rhombohedral BiAsTeSe2 (R3m, No. 160), absolute temperature 300 K / r²SCAN+rVV10 / κL along a in a single 100 nm grain 1.5 W/(m·K) / lattice thermal conductivity along the b axis within a single 100 nm grain 1.5 W/(m·K) / κL along c in a single 100 nm grain 0.35 W/(m·K)
tetragonal LaOF (P4/nmm), at 600 K / r2SCAN meta-GGA / κL along a in a single 100 nm grain 3.5 W/(m·K) / lattice thermal conductivity along the b axis within a single 100 nm grain 3.5 W/(m·K) / κL along c in a single 100 nm grain 1.9 W/(m·K)
layered Li2MnO3 (C2/m), at 600 K / r²SCAN+U / κL along a in a single 100 nm grain 4.8 W/(m·K) / lattice thermal conductivity along the b axis within a single 100 nm grain 4.6 W/(m·K) / κL along c in a single 100 nm grain 3.1 W/(m·K)
Sr2CaTe3 (P-3m1), at 600 K / r²SCAN+rVV10 / κL along a in a single 100 nm grain 2.4 W/(m·K) / lattice thermal conductivity along the b axis within a single 100 nm grain 2.4 W/(m·K) / κL along c in a single 100 nm grain 2.4 W/(m·K)
LaCuTeS (P21/c), at 600 K / r2SCAN meta-GGA / κL along a in a single 100 nm grain 0.65 W/(m·K) / lattice thermal conductivity along the b axis within a single 100 nm grain 0.97 W/(m·K) / κL along c in a single 100 nm grain 0.72 W/(m·K)
monoclinic palladous sulfate (PdSO4) (C2/c, No. 15), absolute temperature 600 K / r2SCAN meta-GGA / κL along a in a single 100 nm grain 3.3 W/(m·K) / lattice thermal conductivity along the b axis within a single 100 nm grain 1.4 W/(m·K) / κL along c in a single 100 nm grain 3.1 W/(m·K)
triclinic Nb2S9 (P-1, No. 2), absolute temperature 300 K / r²SCAN+rVV10 / κL along a in a single 100 nm grain 1.9 W/(m·K) / lattice thermal conductivity along the b axis within a single 100 nm grain 1.5 W/(m·K) / κL along c in a single 100 nm grain 1.6 W/(m·K)
trigonal Mo2Te3Se (P3m1, No. 156), absolute temperature 600 K / r²SCAN+rVV10 / κL along a in a single 100 nm grain 8.6 W/(m·K) / lattice thermal conductivity along the b axis within a single 100 nm grain 8.6 W/(m·K) / κL along c in a single 100 nm grain 0.37 W/(m·K)
hexagonal Ba3LaRuIrO9 (P6_3mc, No. 186), absolute temperature 300 K / r2SCAN meta-GGA / κL along a in a single 100 nm grain 1.0 W/(m·K) / lattice thermal conductivity along the b axis within a single 100 nm grain 1.0 W/(m·K) / κL along c in a single 100 nm grain 0.80 W/(m·K)
rhombohedral CaInF3 (R3m, No. 160), absolute temperature 300 K / r2SCAN meta-GGA / κL along a in a single 100 nm grain 1.5 W/(m·K) / lattice thermal conductivity along the b axis within a single 100 nm grain 1.5 W/(m·K) / κL along c in a single 100 nm grain 1.4 W/(m·K)
rhombohedral CoGaV3Se8 (R3m, No. 160), absolute temperature 600 K / r2SCAN meta-GGA / κL along a in a single 100 nm grain 2.0 W/(m·K) / lattice thermal conductivity along the b axis within a single 100 nm grain 2.0 W/(m·K) / κL along c in a single 100 nm grain 1.4 W/(m·K)
tetragonal ZnIn2GeN4 (I-42m, No. 121), absolute temperature 600 K / r2SCAN meta-GGA / κL along a in a single 100 nm grain 9.4 W/(m·K) / lattice thermal conductivity along the b axis within a single 100 nm grain 9.4 W/(m·K) / κL along c in a single 100 nm grain 7.9 W/(m·K)
orthorhombic KNa2YSi6O15 (Imma, No. 74), absolute temperature 300 K / r2SCAN meta-GGA / κL along a in a single 100 nm grain 1.6 W/(m·K) / lattice thermal conductivity along the b axis within a single 100 nm grain 1.4 W/(m·K) / κL along c in a single 100 nm grain 1.2 W/(m·K)
Cu2GaAlSe4 (I-4), at 600 K / r2SCAN meta-GGA / κL along a in a single 100 nm grain 1.6 W/(m·K) / lattice thermal conductivity along the b axis within a single 100 nm grain 1.6 W/(m·K) / κL along c in a single 100 nm grain 1.5 W/(m·K)
orthorhombic K5Li2EuF10 (Pnma, No. 62), absolute temperature 300 K / r2SCAN meta-GGA / κL along a in a single 100 nm grain 0.90 W/(m·K) / lattice thermal conductivity along the b axis within a single 100 nm grain 0.97 W/(m·K) / κL along c in a single 100 nm grain 1.1 W/(m·K)
rhombohedral Co2FeGeO6 (R3, No. 146), absolute temperature 600 K / r²SCAN+U / κL along a in a single 100 nm grain 5.3 W/(m·K) / lattice thermal conductivity along the b axis within a single 100 nm grain 5.3 W/(m·K) / κL along c in a single 100 nm grain 4.3 W/(m·K)
CsGa3 (I-4m2), at 600 K / r2SCAN meta-GGA / κL along a in a single 100 nm grain 0.68 W/(m·K) / lattice thermal conductivity along the b axis within a single 100 nm grain 0.68 W/(m·K) / κL along c in a single 100 nm grain 0.70 W/(m·K)
trigonal ScAlIrO6 (P-31c, No. 163), absolute temperature 300 K / r2SCAN meta-GGA / κL along a in a single 100 nm grain 7.2 W/(m·K) / lattice thermal conductivity along the b axis within a single 100 nm grain 7.2 W/(m·K) / κL along c in a single 100 nm grain 5.2 W/(m·K)
tetragonal MgHgSi2P4 (I-4, No. 82), absolute temperature 300 K / r2SCAN meta-GGA / κL along a in a single 100 nm grain 3.6 W/(m·K) / lattice thermal conductivity along the b axis within a single 100 nm grain 3.6 W/(m·K) / κL along c in a single 100 nm grain 2.9 W/(m·K)
rhombohedral LaZnAsO (R-3m, No. 166), absolute temperature 300 K / r2SCAN meta-GGA / κL along a in a single 100 nm grain 4.8 W/(m·K) / lattice thermal conductivity along the b axis within a single 100 nm grain 4.8 W/(m·K) / κL along c in a single 100 nm grain 2.2 W/(m·K)
orthorhombic RhSbS3 (Pnma, No. 62), absolute temperature 300 K / r2SCAN meta-GGA / κL along a in a single 100 nm grain 1.4 W/(m·K) / lattice thermal conductivity along the b axis within a single 100 nm grain 8.2 W/(m·K) / κL along c in a single 100 nm grain 1.2 W/(m·K)
rhombohedral GaRhO3 (R-3, No. 148), absolute temperature 300 K / r2SCAN meta-GGA / κL along a in a single 100 nm grain 10 W/(m·K) / lattice thermal conductivity along the b axis within a single 100 nm grain 10 W/(m·K) / κL along c in a single 100 nm grain 8.9 W/(m·K)
tetragonal IrTaO4 (I4_1md, No. 109), absolute temperature 600 K / r2SCAN meta-GGA / κL along a in a single 100 nm grain 4.7 W/(m·K) / lattice thermal conductivity along the b axis within a single 100 nm grain 4.7 W/(m·K) / κL along c in a single 100 nm grain 4.1 W/(m·K)
orthorhombic LaSb3O9 (Cmcm, No. 63), absolute temperature 600 K / r2SCAN meta-GGA / κL along a in a single 100 nm grain 3.4 W/(m·K) / lattice thermal conductivity along the b axis within a single 100 nm grain 2.8 W/(m·K) / κL along c in a single 100 nm grain 2.5 W/(m·K)